DFT results

Within RPA, on RPBE's structures, the (0001) surface of μ-Nb<sub>7</sub>Ni<sub>6</sub> is found to have a RPA adsorption energy of CO of -2.41 eV.